Compound & Symmetry & Functional & Result \\
\hline
IrSbTe & P213 & LDA & unit-cell volume 255.6 Å³; number of atoms in the cell 12; volume per atom 21.30 Å³ \\
BiRbSTe & R3m & PET-OMAD-S (machine-learned potential) & conventional cell volume (hexagonal axes, 12 atoms) 391.9 Å³ \\
Ga2B3 & P-3m1 & r2SCAN & unit cell volume (20 atoms) 271.8 Å³ \\
V2GaO6 & Cm & r2SCAN+U & cell volume (Z = 2) 224.1 Å³ \\
wurtzite AlP & - & PBE+D3 & unit cell volume 83.40 Å³; number of atoms in the cell 4; volume per atom 20.85 Å³ \\
Ga2FeTi6 & P-62m & HSE06 & volume of the unit cell 141.7 Å³; number of formula units Z 1 \\
Al2S2Te & I41md & PBEsol & cell volume V 496.9 Å³; number of formula units Z 4 \\
Pt3Rb2S4 & Fmmm & r2SCAN+rVV10 & unit cell volume (36 atoms) 878.5 Å³ \\
stannite SnCdCu2Se4 & - & PET-OMAD-S+D3(BJ) (machine-learned potential) & volume of the conventional unit cell 370.6 Å³; number of atoms in the cell 16; volume per atom 23.16 Å³ \\
Co4Ba7Ge9 & Fmm2 & PBE & unit cell volume (Z = 4) 2204 Å³ \\
Bi3Rh2Ca3 & P4/mmm & r2SCAN+rVV10 & volume of the unit cell (8 atoms) 211.4 Å³; volume per atom 26.42 Å³ \\
K2HgSe2 & C2/m & r2SCAN+rVV10 & unit cell volume (Z = 2) 358.2 Å³ \\
delta-NbN & - & PBEsol & volume of the conventional unit cell 83.60 Å³; number of formula units Z 4 \\
AlInSb2 & P-4m2 & MACE-MPA-0 (machine-learned potential) & volume of the conventional unit cell 131.3 Å³; number of formula units Z 1; volume per atom 32.82 Å³ \\
MoTi4 & R-3m & EAM (force field) & cell volume V (hexagonal axes) 259.8 Å³; number of formula units Z 3; volume per atom 17.32 Å³ \\
Zr2Sr3O7 & Cmcm & r2SCAN & conventional cell volume 710.9 Å³; number of atoms in the cell 48; volume per atom 14.81 Å³ \\